Calculated properties

| Formula | Symmetry | Method | Remark | Result |
|---|---|---|---|---|
| FeCo2Si | P4/mmm | SevenNet-0 (machine-learned potential) | doubtful: it relaxed to a cell whose proportions differ from the given one's by over 8% | unit-cell volume (Z = 1) 43.33 Å³ |
| Hg5SSe2Te2 | Imm2 | MS2 | - | unit-cell volume 611.7 Å³; number of formula units Z 2 |
| potassium bismuth sulfide (KBiS$_2$) | P6$_3$/mmc | r2SCAN+rVV10 | - | unit-cell volume (8 atoms) 214.9 Å³ |
| Ba$_2$SrWO$_6$ (barium strontium tungsten oxide) | C2/m | PET-MAD-S 1.6 (machine-learned potential) | - | unit-cell volume 316.7 Å³; number of formula units Z 2 |
| Sn$_9$O$_{14}$ (tin oxide) | P2/c | r2SCAN+rVV10 | - | unit-cell volume (46 atoms) 647.7 Å³ |
| In5P2As3 | Imm2 | PET-MAD-S 1.6 (machine-learned potential) | - | unit-cell volume 545.9 Å³; number of atoms in the cell 20 |
| Ag10InSn | C2/m | PET-OMAD-S (machine-learned potential) | - | unit-cell volume 419.8 Å³; number of formula units Z 2 |
| Ag5HgVO6 | P-31c | PBE+U | - | unit-cell volume 372.6 Å³; number of atoms in the cell 26 |